{"compound": "Zn5AgSi", "space_group": "P4/mmm", "method": "HSE06", "frequency of the lowest Γ-point optical mode (negative values denote imaginary frequencies) [cm^-1]": 75.94}
{"compound": "Na3VBr6", "space_group": "C2", "method": "r2SCAN+U+rVV10", "NN V–Br separation [Å]": 2.56, "NN Na–Br separation [Å]": 2.87}
{"compound": "CsKCeF6", "space_group": "P-31c", "method": "HSE06", "theoretical min. direct gap [eV]": 5.53, "theoretical E_gap with SO coupling [eV]": 5.31, "theoretical direct gap E_g,dir with spin-orbit coupling included [eV]": 5.31}
{"compound": "Na4Au2BiAs", "space_group": "Amm2", "method": "r2SCAN + spin-orbit coupling", "spin splitting ΔE_VB [meV]": 18, "conduction-electron spin splitting [meV]": 18, "spin-splitting strength α in the conduction band [eV Å]": 0.31}
{"compound": "PbVO3Cl", "space_group": "Pnma", "system": "at 300 K", "method": "r2SCAN+rVV10", "median phonon group velocity (heat-carrying modes, κ_max direction) [km/s]": 3.7, "median lifetime of phonons carrying heat along the best-conducting direction [ps]": 0.81}
{"compound": "Ca2ZnN2", "space_group": "I4/mmm", "system": "Ca_i, in the growth that favours it most", "method": "r2SCAN with HSE06 band edges", "remark": "further charges may be stable", "E_form (E_F at midgap) [eV]": 3.20}
{"compound": "cubic NbN(100) on a Ca(100) substrate", "method": "r2SCAN+rVV10", "ideal work of separation [J/m^2]": 1.27, "minimum distance across the interface d_min [Å]": 2.39, "Φ(NbN) − Φ(Ca) [eV]": 0.411}
{"compound": "Mg2HgZn3Te6", "space_group": "P3m1", "method": "PET-OMat-S (machine-learned potential)", "Voigt–Reuss–Hill shear modulus [GPa]": 15.31, "E_VRH [GPa]": 40.37, "elastic stiffness constant C11 [GPa]": 57.66, "elastic stiffness constant C12 [GPa]": 28.47, "elastic stiffness constant C13 [GPa]": 22.90, "elastic stiffness constant C33 [GPa]": 69.85}
{"compound": "Ta2Mo3", "space_group": "P4/mmm", "method": "r2SCAN", "formation energy from the elements [eV atom⁻¹]": -0.18}
{"compound": "Rb2PaPu2Se6", "space_group": "C2/m", "method": "r2SCAN+rVV10", "maximum sphere-projected spin moment [μ_B]": 4.83}
{"compound": "AlAs", "system": "(O_As + O_As) complex", "method": "HSE06", "remark": "the host may rearrange around O_As–O_As(0); the host may rearrange around O_As–O_As(-2)", "E(0/-2) - E_VBM [eV]": 2.06, "E_CBM - E(0/-2) [eV]": 0.03}
{"compound": "Pd4Se(100) on a Ba3V2O8(01-12) substrate", "method": "r2SCAN+rVV10", "remark": "this method failed a lab check: work of separation", "ideal work of separation [J/m^2]": 0.83}